First-principles data

Q: What does PBEsol+DMFT give for CaPd3Au2 [No. 191]?
A: The coefficient of the T-linear term in the electronic heat capacity is 5.568 mJ/(mol K²).

Task: estimate the PBEsol+DMFT result for Zn2GeVP4 [No. 82].
Answer: coefficient of the T-linear term in the electronic heat capacity 23.568 mJ/(mol K²)

Task: estimate the PBEsol+DMFT result for Nb6SbAl [No. 200] (fixed Nb6WAl cell).
Answer: coefficient of the T-linear term in the electronic heat capacity 35.912 mJ/(mol K²)

Q: What does PBEsol+DMFT give for ZrNiGe [P63mc]?
A: The coefficient of the T-linear term in the electronic heat capacity is 2.247 mJ/(mol K²).

Q: What does PBEsol+DMFT give for Y2IrRh [No. 225]?
A: The coefficient of the T-linear term in the electronic heat capacity is 3.972 mJ/(mol K²).

Q: What does PBEsol+DMFT give for Y4Ni3PdAs4 [No. 25]?
A: The coefficient of the T-linear term in the electronic heat capacity is 9.46 mJ/(mol K²).

Q: What does PBEsol+DMFT give for PtCo5Al6 [No. 65] (at a pressure of 4 GPa)?
A: The coefficient of the T-linear term in the electronic heat capacity is 36.58 mJ/(mol K²).

Task: estimate the PBEsol+DMFT result for tetragonal SrCuO2 ([001] axis strained uniaxially by +1.5%).
Answer: coefficient of the T-linear term in the electronic heat capacity 2.776 mJ/(mol K²)

Task: estimate the PBEsol+DMFT result for NbPd2 [No. 71] (uniaxial [100] strain of +3%, laterally clamped).
Answer: coefficient of the T-linear term in the electronic heat capacity 4.551 mJ/(mol K²)

Task: estimate the PBEsol+DMFT result for Nb3Co3Pt2 [No. 25] (fixed Mo3Co3Pt2 cell).
Answer: coefficient of the T-linear term in the electronic heat capacity 61.856 mJ/(mol K²)

Task: estimate the PBEsol+DMFT result for Mo2RhAl [No. 47].
Answer: coefficient of the T-linear term in the electronic heat capacity 7.008 mJ/(mol K²)

Q: What does PBEsol+DMFT give for Bi2RuScO6 [P4/mmm] (on the lattice of Bi2RuFeO6)?
A: The coefficient of the T-linear term in the electronic heat capacity is 23.31 mJ/(mol K²).

Task: estimate the PBEsol+DMFT result for Cu2V2Se3S3 [No. 6] ([001] axis strained uniaxially by -1.5%).
Answer: coefficient of the T-linear term in the electronic heat capacity 17.81 mJ/(mol K²)

Task: estimate the PBEsol+DMFT result for Co2Ni3Cu2 [No. 107].
Answer: coefficient of the T-linear term in the electronic heat capacity 111.23 mJ/(mol K²)

Task: estimate the PBEsol+DMFT result for MoReSe4 [No. 59].
Answer: coefficient of the T-linear term in the electronic heat capacity 7.170 mJ/(mol K²)

Q: What does PBEsol+DMFT give for Zr3CrAl3Si2 [No. 189]?
A: The coefficient of the T-linear term in the electronic heat capacity is 43.578 mJ/(mol K²).

Q: What does PBEsol+DMFT give for Y4CuO7 [No. 12] (remark: doubtful: the run may have ended in a false, metastable or unconverged electronic or spin state)?
A: The coefficient of the T-linear term in the electronic heat capacity is 3.71 mJ/(mol K²).

Q: What does PBEsol+DMFT give for the (100) surface of Zr2PdH2 [I4/mmm] (4.7 Å film)?
A: The coefficient of the T-linear term in the electronic heat capacity is 10.290 mJ/(mol K²).

Task: estimate the PBEsol+DMFT result for La2Ni4P3 [I-4m2] (remark: doubtful: differences from other cells or methods may come from unequal k-meshes, smearings or other settings).
Answer: coefficient of the T-linear term in the electronic heat capacity 5.283 mJ/(mol K²)

Q: What does PBEsol+DMFT give for TiIn7 [Fm-3m]?
A: The coefficient of the T-linear term in the electronic heat capacity is 16.144 mJ/(mol K²).

Task: estimate the PBEsol+DMFT result for IrNiSe4 [No. 12].
Answer: coefficient of the T-linear term in the electronic heat capacity 5.988 mJ/(mol K²)

Task: estimate the PBEsol+DMFT result for Pd7In [I4/mmm].
Answer: coefficient of the T-linear term in the electronic heat capacity 21.848 mJ/(mol K²)

Task: estimate the PBEsol+DMFT result for HfTiC2 [No. 59].
Answer: coefficient of the T-linear term in the electronic heat capacity 1.392 mJ/(mol K²)

Q: What does PBEsol+DMFT give for a (10-11)-oriented surface of Fe2Sb3 [No. 167] (slab thickness = 10.4 Å)?
A: The coefficient of the T-linear term in the electronic heat capacity is 46.415 mJ/(mol K²).

Q: What does PBEsol+DMFT give for CrFe5Al4 [No. 123]?
A: The coefficient of the T-linear term in the electronic heat capacity is 48.23 mJ/(mol K²).

Q: What does PBEsol+DMFT give for RhPdO2 [R-3m]?
A: The coefficient of the T-linear term in the electronic heat capacity is 1.816 mJ/(mol K²).

Task: estimate the PBEsol+DMFT result for Ir2Ni2GeSi [No. 99].
Answer: coefficient of the T-linear term in the electronic heat capacity 16.698 mJ/(mol K²)

Q: What does PBEsol+DMFT give for LaRuP [No. 194]?
A: The coefficient of the T-linear term in the electronic heat capacity is 7.095 mJ/(mol K²).

Task: estimate the PBEsol+DMFT result for Fe3PtB2 [No. 42] (fixed Fe3NiB2 cell).
Answer: coefficient of the T-linear term in the electronic heat capacity 70.38 mJ/(mol K²)

Task: estimate the PBEsol+DMFT result for MoSnPt3Se10 [P3m1].
Answer: coefficient of the T-linear term in the electronic heat capacity 5.58 mJ/(mol K²)

Q: What does PBEsol+DMFT give for Zr2Cr2AlC3 [No. 194]?
A: The coefficient of the T-linear term in the electronic heat capacity is 36.784 mJ/(mol K²).

Task: estimate the PBEsol+DMFT result for CoNi2Al2 [R-3m].
Answer: coefficient of the T-linear term in the electronic heat capacity 14.690 mJ/(mol K²)